Q: What Sommerfeld coefficient has been measured for Zn81Sc13Mg6 (icosahedral quasicrystal (Tsai-type))?
A: 0.6 ×10⁻⁴ k_B/K per atom.

Q: What Sommerfeld coefficient has been measured for Al70Pd20Re10 (icosahedral quasicrystal, Mackay-type)?
A: 0.26 ×10⁻⁴ k_B/K per atom.